Computed values

Al2H3F3 [P1, #1], temperature: 300 by DFT (r2SCAN) => c-axis lattice thermal conductivity at 300 K from the Boltzmann transport equation with r2SCAN 20.68 W/m-K
SbAsTe3 [C2/m, #12], temperature: 300 by r²SCAN+rVV10 => c-axis lattice thermal conductivity at 300 K from the Boltzmann transport equation with r2SCAN 1.02 W/m-K
Ca2HfO4 [Pbca], temperature: 300 by DFT (r2SCAN) => c-axis lattice thermal conductivity at 300 K from the Boltzmann transport equation with r2SCAN 4.60 W/m-K
MgNiSc6O12 [R-3], temperature: 300 by DFT (r2SCAN) => c-axis lattice thermal conductivity at 300 K from the Boltzmann transport equation with r2SCAN 18.16 W/m-K
GaPO4 (gallium orthophosphate) [I-4, #82], temperature: 300 by r²SCAN+rVV10 => c-axis lattice thermal conductivity at 300 K from the Boltzmann transport equation with r2SCAN 5.24 W/m-K
Al2SiO5 [Pnnm, #58], temperature: 300, grain: 1 by r²SCAN+rVV10 => c-axis lattice thermal conductivity at 300 K from the Boltzmann transport equation with r2SCAN 16.51 W/m-K; vs observed: thermal conductivity = 7.57 W/(m K) (andalusite, 298 K, natural)
MgGa2GeN4 [Pmn21, #31], temperature: 300 by DFT (r2SCAN) => c-axis lattice thermal conductivity at 300 K from the Boltzmann transport equation with r2SCAN 96.45 W/m-K
RbTaTeO6 [Imma, #74], temperature: 300 by DFT (r2SCAN) => c-axis lattice thermal conductivity at 300 K from the Boltzmann transport equation with r2SCAN 2.77 W/m-K
VO(PO4) (vanadium oxyphosphate) [C2, #5], temperature: 300 by DFT (r2SCAN) => c-axis lattice thermal conductivity at 300 K from the Boltzmann transport equation with r2SCAN 6.69 W/m-K
half-Heusler ZrPtPb, temperature: 300 by DFT (r2SCAN) => c-axis lattice thermal conductivity at 300 K from the Boltzmann transport equation with r2SCAN 10.84 W/m-K
HgIn2O4 [Fd-3m, #227], temperature: 300, grain: 20 by r²SCAN+rVV10 => c-axis lattice thermal conductivity at 300 K from the Boltzmann transport equation with r2SCAN 4.13 W/m-K
Sr3Ge2O7 [I4/mmm], temperature: 300 by DFT (r2SCAN) => c-axis lattice thermal conductivity at 300 K from the Boltzmann transport equation with r2SCAN 5.17 W/m-K
ZnGaPS [R3m, #160], temperature: 300, grain: 20 by DFT (r2SCAN) => c-axis lattice thermal conductivity at 300 K from the Boltzmann transport equation with r2SCAN 33.10 W/m-K
ZnSn2O5 [Pmn21, #31], temperature: 300 by DFT (r2SCAN) => c-axis lattice thermal conductivity at 300 K from the Boltzmann transport equation with r2SCAN 14.74 W/m-K
spinel zinc gallate [Fd-3m, #227], temperature: 300 by DFT (r2SCAN) => c-axis lattice thermal conductivity at 300 K from the Boltzmann transport equation with r2SCAN 23.80 W/m-K; vs observed: thermal conductivity = 22.13 W/(m K) (spinel, single crystal, 298 K)
Li2BeGe [F-43m], temperature: 300 by r²SCAN+rVV10 => c-axis lattice thermal conductivity at 300 K from the Boltzmann transport equation with r2SCAN 7.45 W/m-K, Δκ_L/κ_L from natural to isotopically pure composition (r2SCAN+vdW, 300 K) 4.3 %